Simulation summary

1. Cs2Sn2O3 (space group Pnma): r²SCAN self-trapped hole level depth 1.17 eV, energy gain upon hole self-trapping 0.437 eV
2. Ho12Si5S28 (space group P1): r²SCAN self-trapped hole level depth 0.92 eV, energy gain upon hole self-trapping 0.36 eV